DFT results

r2SCAN meta-GGA gives Hg3CdS2Te2 (#8) a volume of the unit cell of 488.9 Å³ and a number of formula units Z of 2.
r2SCAN meta-GGA predicts that Y3Cu7Si4 (#12) has a volume of the unit cell of 435.4 Å³, a number of atoms in the cell of 28 and a volume per atom of 15.55 Å³.
PET-OMAD-S (machine-learned potential) predicts that InSc2N3 (P-3m1) has a volume of the unit cell (6 atoms) of 69.67 Å³.
r2SCAN meta-GGA predicts that LaMgAlSiN4 (#82) has a volume of the unit cell (16 atoms) of 196.0 Å³ and a volume per atom of 12.25 Å³.
r²SCAN+rVV10 predicts that TlIn2UCl8 (#10) has a volume of the unit cell of 381.2 Å³ and a number of atoms in the cell of 12.
r2SCAN meta-GGA gives LaYSe3 (#62) a volume of the unit cell (40 atoms) of 1120 Å³.
r²SCAN+rVV10 gives LiOH·3H2O (#8) a volume of the unit cell (24 atoms) of 190.8 Å³.
r2SCAN meta-GGA predicts that Sc(BF4)F2 (#82) has a volume of the unit cell (Z = 2) of 183.8 Å³.
DFT (PBE) predicts that marcasite-type FeSe2 has a volume of the unit cell (Z = 2) of 103.9 Å³.
DFT (PBEsol) gives Zr2VN (Immm) a volume of the unit cell of 125.6 Å³ and a number of atoms in the cell of 8.
r2SCAN meta-GGA predicts that PtTa2O7 (#15) has a volume of the unit cell of 462.4 Å³ and a number of atoms in the cell of 40.
r2SCAN meta-GGA predicts that lanarkite-type Pb2MoO5 has a volume of the unit cell (32 atoms) of 560.6 Å³.
r2SCAN meta-GGA predicts that Ni2PdPt (Pmmm) has a volume of the unit cell of 52.04 Å³ and a number of atoms in the cell of 4.
MACE-MPA-0 (machine-learned potential) gives LiBiO3 (#148) a volume of the unit cell (hexagonal axes, Z = 6) of 390.2 Å³.
PET-OMAD-S (machine-learned potential) gives CdHg2Te2Se (#36) a volume of the unit cell of 776.9 Å³ and a number of formula units Z of 4.
HSE06 hybrid DFT predicts that Cd3Zn4Te7 (#8) has a volume of the unit cell of 884.2 Å³ and a number of formula units Z of 2.
DFT (PBEsol) predicts that CaPtAgGe2 (#119) has a volume of the unit cell (10 atoms) of 191.8 Å³ and a volume per atom of 19.18 Å³.
r2SCAN meta-GGA gives ZrTi2AgIn2 (#139) a volume of the unit cell (Z = 4) of 461.8 Å³.
PET-MAD-S 1.6 (machine-learned potential) gives Ca2TeF2 (#69) a volume of the unit cell (20 atoms) of 392.4 Å³.
r2SCAN meta-GGA predicts that Pa2NHTe2 (#72) has a volume of the unit cell (Z = 4) of 497.3 Å³.
PET-OMat-S (machine-learned potential) gives CsKIn2O2 (#8) a volume of the unit cell of 321.9 Å³ and a number of formula units Z of 2.
r2SCAN meta-GGA predicts that W2MoSi2C5 (#156) has a volume of the unit cell (10 atoms) of 118.1 Å³.
r2SCAN meta-GGA predicts that SrMgIn3 (#119) has a volume of the unit cell (10 atoms) of 279.2 Å³ and a volume per atom of 27.92 Å³.
DFT (PBEsol) predicts that Co2Pt3Ni2 (#107) has a volume of the unit cell of 176.0 Å³, a number of atoms in the cell of 14 and a volume per atom of 12.57 Å³.